Simulation summary

r2SCAN meta-GGA predicts that Mg3ZnTi2O8 in R-3m has an enthalpy of formation of -2.96 eV/atom.

r2SCAN meta-GGA predicts that Hf6CN5 in C2/m has a (ρλ)_max (worst transport axis) of 12.6 ×10⁻¹⁶ Ω m².